Calculated properties

At the r²SCAN level, Sc<sub>2</sub>Pd<sub>4</sub>Sn<sub>3</sub> (P-3m1) shows a bulk modulus B of 117 GPa.
According to r²SCAN+U, Cs<sub>3</sub>Mg<sub>3</sub>TaW<sub>3</sub>O<sub>16</sub> (R3c) has a bulk modulus B of 21 GPa.
At the MACE-MPA-0 (machine-learned potential) level, BeCuAgSnTe4 (I-4) shows a bulk modulus B of 44 GPa.
At the r²SCAN level, BiCu6O8 (Fm-3m) shows a bulk modulus B of 139 GPa.
At the r²SCAN level, Ca<sub>2</sub>Au<sub>2</sub>Ga (Immm) shows a bulk modulus B of 63 GPa.
At the r²SCAN level, MgFeAl<sub>4</sub> (Pmma) shows a bulk modulus B of 82 GPa.
According to r²SCAN, Mg<sub>6</sub>Pd<sub>5</sub>Sn (Immm) has a bulk modulus B of 92 GPa.
According to r²SCAN, Ba2Co2As2N (P-1) has a bulk modulus B of 56 GPa.
According to SevenNet-l3i5 (machine-learned potential), Sc<sub>4</sub>Sb<sub>3</sub>Se (Pmm2) has a bulk modulus B of 69 GPa.
At the r²SCAN level, BaPbPCl (R3m) shows a bulk modulus B of 23 GPa.
At the r²SCAN level, beta-Mo<sub>2</sub>N shows a bulk modulus B of 320 GPa. In the lab, Mo2N (phase not stated) shows a bulk modulus of 301 GPa.
At the SevenNet-l3i5 (machine-learned potential) level, Rh<sub>3</sub>Pt<sub>2</sub>Ni (P3m1) (remark: not the ground state) shows a bulk modulus B of 242 GPa.
According to r²SCAN+rVV10, MgMo<sub>3</sub>S<sub>4</sub> (P-1) has a bulk modulus B of 98 GPa.
According to PBEsol, Hf<sub>5</sub>Pt<sub>3</sub> (P-4m2) has a bulk modulus B of 174 GPa.
At the vdW-DF3-opt2 level, CsCl-type TiFe shows a bulk modulus B of 205 GPa.
At the r²SCAN+rVV10 level, ordered ZnTe<sub>0.5</sub>S<sub>0.5</sub> (I-42d) shows a bulk modulus B of 65 GPa.